formula; symmetry; functional; remark; result
Er2CuSb4; P-4m2; r2SCAN meta-GGA; -; "cell volume V 173.0 Å³; number of atoms in the cell 7"
orthorhombic Fe6In2SnPb3; Imm2; r2SCAN meta-GGA; not the ground state; unit cell volume (24 atoms) 468.7 Å³
tetragonal Cu6AuSn; P4/mmm; r2SCAN meta-GGA; -; "unit cell volume 108.4 Å³; number of atoms in the cell 8"
rhombohedral NbCu; R-3m; DFT (PBEsol); -; "volume of the unit cell (hexagonal axes) 90.07 Å³; number of formula units Z 3; volume per atom 15.01 Å³"
tetragonal Cs2NiF5; P4/mmm; PET-OMat-S (machine-learned potential); -; "volume of the conventional unit cell 174.5 Å³; number of atoms in the cell 8"
Nb2Sn2S5Se3; Cm; DFT-LDA; -; "conventional cell volume 529.7 Å³; number of atoms in the cell 24; volume per atom 22.07 Å³"
tetragonal VNbO4; I-4m2; DFT (PBEsol); -; "unit cell volume 143.1 Å³; number of atoms in the cell 12; volume per atom 11.92 Å³"
rhombohedral KPrCdS3; R3m; r2SCAN meta-GGA; -; cell volume (hexagonal axes, 18 atoms) 493.4 Å³
tetragonal Ti3AuZn2; P4mm; vdW-DF3-opt1; -; "volume of the unit cell 93.37 Å³; number of atoms in the cell 6"
cubic RuCuP; F-43m; PET-OMat-S (machine-learned potential); -; "volume of the unit cell 163.9 Å³; number of formula units Z 4"
trigonal GeTa4C4Sn; P3m1; MACE-MPA-0 (machine-learned potential); -; "cell volume 156.3 Å³; number of formula units Z 1"
trigonal Fr3HF2; P-3m1; DFT (PBEsol); -; "unit-cell volume 176.8 Å³; number of atoms in the cell 6"
hexagonal ScCu3Ga2; P6_3/mmc; r2SCAN meta-GGA; -; "unit cell volume 173.0 Å³; number of formula units Z 2"
trigonal Ga2InSb3; P3m1; PET-MAD-S 1.6 (machine-learned potential); -; "conventional cell volume 185.7 Å³; number of atoms in the cell 6"
hexagonal NaNbS2; P6_3/mmc; r2SCAN+rVV10; -; cell volume (8 atoms) 141.4 Å³
orthorhombic Sr2Pd4In3; Cmce; r2SCAN meta-GGA; -; cell volume (Z = 4) 787.7 Å³
Ta2Ag; P4/nmm; MACE-MPA-0 (machine-learned potential); -; volume of the conventional unit cell (6 atoms) 107.9 Å³
tetragonal CdPbO2; P4mm; r2SCAN+rVV10; -; conventional cell volume (12 atoms) 210.4 Å³
monoclinic Zr8Co2Pd; C2/m; r2SCAN meta-GGA; -; unit cell volume (Z = 2) 441.3 Å³
Cs3Nb2AsSe11; Cc; AM05; -; "cell volume (Z = 4) 2241 Å³; volume per atom 32.95 Å³"
rhombohedral Ga7AlN2Sb6; R3m; PET-MAD-S 1.6 (machine-learned potential); -; "unit-cell volume (hexagonal axes) 1169 Å³; number of formula units Z 3"
cubic lanthanum gallium garnet; Ia-3d; HSE06 hybrid DFT; -; "volume of the unit cell 2026 Å³; number of formula units Z 8"
Co3Pt2Ni3; P-4m2; EAM (force field); -; "volume of the conventional unit cell 93.20 Å³; number of formula units Z 1; volume per atom 11.65 Å³"
CrB-type ZrNi; -; r2SCAN-L; -; "volume of the conventional unit cell 133.9 Å³; number of atoms in the cell 8"